Cr$_2$MnSbO$_8$ (#65) / r2SCAN+U / plasma frequency 1.05 eV / rms Fermi velocity 1.69 ×10⁵ m/s / resistivity times mean free path 82.0 ×10⁻¹⁶ Ω m² / lowest plasma frequency 0.64 eV / highest plasma frequency 1.34 eV / resistivity times mean free path along best axis 51.1 ×10⁻¹⁶ Ω m²
AlV$_4$GeC$_2$ (#187) / DFT-r2SCAN / plasma frequency 3.83 eV / rms Fermi velocity 4.03 ×10⁵ m/s / resistivity times mean free path 14.4 ×10⁻¹⁶ Ω m² / lowest plasma frequency 1.71 eV / highest plasma frequency 4.54 eV / resistivity times mean free path along best axis 10.7 ×10⁻¹⁶ Ω m²
Pd$_2$IrSc$_3$ (#65) / DFT-r2SCAN / plasma frequency 5.25 eV / rms Fermi velocity 5.77 ×10⁵ m/s / resistivity times mean free path 10.7 ×10⁻¹⁶ Ω m² / lowest plasma frequency 5.15 eV / highest plasma frequency 5.34 eV / resistivity times mean free path along best axis 10.1 ×10⁻¹⁶ Ω m²
Ga$_4$ZrY (#119) / DFT-r2SCAN / plasma frequency 3.64 eV / rms Fermi velocity 6.37 ×10⁵ m/s / resistivity times mean free path 24.3 ×10⁻¹⁶ Ω m² / lowest plasma frequency 2.77 eV / highest plasma frequency 4.01 eV / resistivity times mean free path along best axis 20.4 ×10⁻¹⁶ Ω m²
RhTbSi$_3$ (#107) / DFT-r2SCAN / plasma frequency 4.37 eV / rms Fermi velocity 6.51 ×10⁵ m/s / resistivity times mean free path 17.8 ×10⁻¹⁶ Ω m² / lowest plasma frequency 3.99 eV / highest plasma frequency 4.54 eV / resistivity times mean free path along best axis 17.1 ×10⁻¹⁶ Ω m²
Ni$_4$Sc$_5$Ge$_6$ (#71) / DFT-r2SCAN / plasma frequency 1.95 eV / rms Fermi velocity 2.81 ×10⁵ m/s / resistivity times mean free path 41.3 ×10⁻¹⁶ Ω m² / lowest plasma frequency 1.46 eV / highest plasma frequency 2.60 eV / resistivity times mean free path along best axis 26.6 ×10⁻¹⁶ Ω m²
ScRuRhIn (Pmmm) / DFT-r2SCAN / plasma frequency 4.63 eV / rms Fermi velocity 5.43 ×10⁵ m/s / resistivity times mean free path 13.1 ×10⁻¹⁶ Ω m² / lowest plasma frequency 4.51 eV / highest plasma frequency 4.83 eV / resistivity times mean free path along best axis 12.6 ×10⁻¹⁶ Ω m²
Pt$_2$Ba$_6$Br$_3$Cl (#12) / r2SCAN+rVV10 / plasma frequency 1.73 eV / rms Fermi velocity 3.15 ×10⁵ m/s / resistivity times mean free path 55.5 ×10⁻¹⁶ Ω m² / lowest plasma frequency 0.66 eV / highest plasma frequency 2.58 eV / resistivity times mean free path along best axis 24.6 ×10⁻¹⁶ Ω m²
PdRhSrAs$_2$ (#119) / DFT-r2SCAN / plasma frequency 3.95 eV / rms Fermi velocity 4.22 ×10⁵ m/s / resistivity times mean free path 14.9 ×10⁻¹⁶ Ω m² / lowest plasma frequency 3.75 eV / highest plasma frequency 4.33 eV / resistivity times mean free path along best axis 14.3 ×10⁻¹⁶ Ω m²
FeYBN (#129) / DFT-r2SCAN / plasma frequency 3.04 eV / rms Fermi velocity 3.16 ×10⁵ m/s / resistivity times mean free path 19.0 ×10⁻¹⁶ Ω m² / lowest plasma frequency 1.91 eV / highest plasma frequency 3.47 eV / resistivity times mean free path along best axis 15.4 ×10⁻¹⁶ Ω m²
Co$_3$Fe$_5$ (#166) / DFT-r2SCAN / plasma frequency 6.09 eV / rms Fermi velocity 8.43 ×10⁵ m/s / resistivity times mean free path 12.7 ×10⁻¹⁶ Ω m² / lowest plasma frequency 6.01 eV / highest plasma frequency 6.27 eV / resistivity times mean free path along best axis 11.6 ×10⁻¹⁶ Ω m²
NiCo$_3$ (#194) / DFT-r2SCAN / plasma frequency 6.29 eV / rms Fermi velocity 5.77 ×10⁵ m/s / resistivity times mean free path 9.64 ×10⁻¹⁶ Ω m² / lowest plasma frequency 6.21 eV / highest plasma frequency 6.45 eV / resistivity times mean free path along best axis 7.75 ×10⁻¹⁶ Ω m²
Zn$_5$AgBa$_6$ (#65) / DFT-r2SCAN / plasma frequency 3.70 eV / rms Fermi velocity 4.80 ×10⁵ m/s / resistivity times mean free path 18.3 ×10⁻¹⁶ Ω m² / lowest plasma frequency 3.58 eV / highest plasma frequency 3.86 eV / resistivity times mean free path along best axis 16.2 ×10⁻¹⁶ Ω m²
W$_3$V$_8$Ti (#156) / DFT-r2SCAN / plasma frequency 3.17 eV / rms Fermi velocity 3.21 ×10⁵ m/s / resistivity times mean free path 16.3 ×10⁻¹⁶ Ω m² / lowest plasma frequency 2.22 eV / highest plasma frequency 3.56 eV / resistivity times mean free path along best axis 13.2 ×10⁻¹⁶ Ω m²
InPt$_2$Dy (#194) / DFT-r2SCAN / plasma frequency 4.87 eV / rms Fermi velocity 5.86 ×10⁵ m/s / resistivity times mean free path 13.6 ×10⁻¹⁶ Ω m² / lowest plasma frequency 4.45 eV / highest plasma frequency 5.06 eV / resistivity times mean free path along best axis 12.6 ×10⁻¹⁶ Ω m²
Hf3Zn2Al4 (C2/m) / DFT-r2SCAN / plasma frequency 3.88 eV / rms Fermi velocity 6.29 ×10⁵ m/s / resistivity times mean free path 21.9 ×10⁻¹⁶ Ω m² / lowest plasma frequency 2.51 eV / highest plasma frequency 5.67 eV / resistivity times mean free path along best axis 11.3 ×10⁻¹⁶ Ω m²
Nb2V4Ga3C3 (C2/c) / DFT-r2SCAN / plasma frequency 3.01 eV / rms Fermi velocity 2.76 ×10⁵ m/s / resistivity times mean free path 16.4 ×10⁻¹⁶ Ω m² / lowest plasma frequency 1.83 eV / highest plasma frequency 3.46 eV / resistivity times mean free path along best axis 12.8 ×10⁻¹⁶ Ω m²
Ta$_3$O$_2$ (#39) / DFT-r2SCAN / plasma frequency 0.90 eV / rms Fermi velocity 3.11 ×10⁵ m/s / resistivity times mean free path 190 ×10⁻¹⁶ Ω m² / lowest plasma frequency 0.81 eV / highest plasma frequency 1.02 eV / resistivity times mean free path along best axis 149 ×10⁻¹⁶ Ω m²
Fe$_2$YBa$_3$O$_8$ (#164) / r2SCAN+U / plasma frequency 0.81 eV / rms Fermi velocity 0.72 ×10⁵ m/s / resistivity times mean free path 57.8 ×10⁻¹⁶ Ω m² / lowest plasma frequency 0.75 eV / highest plasma frequency 0.84 eV / resistivity times mean free path along best axis 55.4 ×10⁻¹⁶ Ω m²
Ir$_2$Mo (#62) / DFT-r2SCAN / plasma frequency 3.80 eV / rms Fermi velocity 4.53 ×10⁵ m/s / resistivity times mean free path 18.0 ×10⁻¹⁶ Ω m² / lowest plasma frequency 3.31 eV / highest plasma frequency 4.44 eV / resistivity times mean free path along best axis 13.4 ×10⁻¹⁶ Ω m²
Ir$_6$Hf$_5$Mg (#71) / DFT-r2SCAN / plasma frequency 4.80 eV / rms Fermi velocity 5.64 ×10⁵ m/s / resistivity times mean free path 12.9 ×10⁻¹⁶ Ω m² / lowest plasma frequency 2.90 eV / highest plasma frequency 7.21 eV / resistivity times mean free path along best axis 5.90 ×10⁻¹⁶ Ω m²
Zn$_3$Fe (#221) / DFT-r2SCAN / plasma frequency 6.97 eV / rms Fermi velocity 8.33 ×10⁵ m/s / resistivity times mean free path 10.7 ×10⁻¹⁶ Ω m² / spin polarisation of current 78 %
Al$_4$Y$_5$ (#14) / DFT-r2SCAN / plasma frequency 1.62 eV / rms Fermi velocity 1.81 ×10⁵ m/s / resistivity times mean free path 37.1 ×10⁻¹⁶ Ω m² / lowest plasma frequency 1.43 eV / highest plasma frequency 1.81 eV / resistivity times mean free path along best axis 29.4 ×10⁻¹⁶ Ω m²
Pd$_2$La (#191) / DFT-r2SCAN / plasma frequency 4.10 eV / rms Fermi velocity 5.25 ×10⁵ m/s / resistivity times mean free path 16.4 ×10⁻¹⁶ Ω m² / lowest plasma frequency 3.44 eV / highest plasma frequency 4.39 eV / resistivity times mean free path along best axis 13.4 ×10⁻¹⁶ Ω m²
Ta$_2$Ti$_3$B$_6$ (#65) / DFT-r2SCAN / plasma frequency 4.18 eV / rms Fermi velocity 4.74 ×10⁵ m/s / resistivity times mean free path 14.5 ×10⁻¹⁶ Ω m² / lowest plasma frequency 3.07 eV / highest plasma frequency 5.65 eV / resistivity times mean free path along best axis 8.13 ×10⁻¹⁶ Ω m²
NiLaGeSi (#63) / DFT-r2SCAN / plasma frequency 4.22 eV / rms Fermi velocity 5.64 ×10⁵ m/s / resistivity times mean free path 16.6 ×10⁻¹⁶ Ω m² / lowest plasma frequency 3.40 eV / highest plasma frequency 4.63 eV / resistivity times mean free path along best axis 14.2 ×10⁻¹⁶ Ω m²
Ir$_4$Ru$_4$Fe (#139) / DFT-r2SCAN / plasma frequency 5.07 eV / rms Fermi velocity 3.81 ×10⁵ m/s / resistivity times mean free path 8.23 ×10⁻¹⁶ Ω m² / lowest plasma frequency 4.81 eV / highest plasma frequency 5.56 eV / resistivity times mean free path along best axis 6.89 ×10⁻¹⁶ Ω m²
RhCu5Au6 (Immm) / DFT-r2SCAN / plasma frequency 5.57 eV / rms Fermi velocity 6.50 ×10⁵ m/s / resistivity times mean free path 11.3 ×10⁻¹⁶ Ω m² / lowest plasma frequency 5.39 eV / highest plasma frequency 5.90 eV / resistivity times mean free path along best axis 10.7 ×10⁻¹⁶ Ω m²
YPt2In5 (Immm) / DFT-r2SCAN / plasma frequency 4.37 eV / rms Fermi velocity 6.70 ×10⁵ m/s / resistivity times mean free path 18.9 ×10⁻¹⁶ Ω m² / lowest plasma frequency 3.93 eV / highest plasma frequency 4.93 eV / resistivity times mean free path along best axis 15.6 ×10⁻¹⁶ Ω m²
Y$_4$As$_3$Te (#194) / r2SCAN+rVV10 / plasma frequency 2.81 eV / rms Fermi velocity 5.92 ×10⁵ m/s / resistivity times mean free path 37.7 ×10⁻¹⁶ Ω m² / lowest plasma frequency 1.18 eV / highest plasma frequency 3.34 eV / resistivity times mean free path along best axis 27.4 ×10⁻¹⁶ Ω m²
MgY$_3$N (#47) / DFT-r2SCAN / plasma frequency 2.72 eV / rms Fermi velocity 3.41 ×10⁵ m/s / resistivity times mean free path 24.3 ×10⁻¹⁶ Ω m² / lowest plasma frequency 1.48 eV / highest plasma frequency 3.46 eV / resistivity times mean free path along best axis 15.1 ×10⁻¹⁶ Ω m²
Hf$_5$O$_2$N$_5$ (#12) / DFT-r2SCAN / plasma frequency 2.99 eV / rms Fermi velocity 7.20 ×10⁵ m/s / resistivity times mean free path 40.3 ×10⁻¹⁶ Ω m² / lowest plasma frequency 1.48 eV / highest plasma frequency 4.51 eV / resistivity times mean free path along best axis 18.2 ×10⁻¹⁶ Ω m²